Simulation summary

iron dititanate (space group Cmcm, No. 63) by HSE => largest sphere-integrated Fe moment magnitude 3.41 Bohr magnetons
UCrRa2O6 (space group Fm-3m, No. 225) by HSE => largest sphere-integrated Cr moment magnitude 2.52 Bohr magnetons, largest sphere-integrated U moment magnitude 0.87 Bohr magnetons
MgCo2V2O8 (space group C2/m) by HSE => largest sphere-integrated Co moment magnitude 2.61 Bohr magnetons
Mn3SbO8 (space group P63mc, No. 186) by HSE => largest sphere-integrated Mn moment magnitude 2.97 Bohr magnetons
Ba3Mn2HfO9 (space group P63/mmc) by HSE => largest sphere-integrated Mn moment magnitude 2.62 Bohr magnetons
Mn4Sr7O15 (space group P21/c, No. 14) by HSE => largest sphere-integrated Mn moment magnitude 2.52 Bohr magnetons
OsYbO3 (space group Cmcm, No. 63) by HSE => largest sphere-integrated Yb moment magnitude 0.97 Bohr magnetons, largest sphere-integrated Os moment magnitude 0.54 Bohr magnetons
ZrY6S8 (space group Fm-3m, No. 225) by HSE => largest sphere-integrated Zr moment magnitude 0.60 Bohr magnetons
Tl2PbMnCl8 (space group P2/m) by HSE => largest sphere-integrated Mn moment magnitude 4.40 Bohr magnetons, largest sphere-integrated Tl moment magnitude 0.27 Bohr magnetons, largest sphere-integrated Cl moment magnitude 0.14 Bohr magnetons
FeCu2Ba2O6 (space group R-3m, No. 166) by HSE => largest sphere-integrated Fe moment magnitude 3.93 Bohr magnetons, largest sphere-integrated Cu moment magnitude 0.62 Bohr magnetons, largest sphere-integrated O moment magnitude 0.16 Bohr magnetons
K2NiPd2O6 (space group C2/m) by HSE => largest sphere-integrated Ni moment magnitude 1.71 Bohr magnetons